Simulation summary

formula, symmetry, method, nearest neighbours (P–O) [Å], nearest neighbours (Pd–O) [Å], nearest neighbours (Ag–O) [Å]
monoclinic PdAgP2O7, C2, DFT (r2SCAN), 1.50, 2.12, 2.20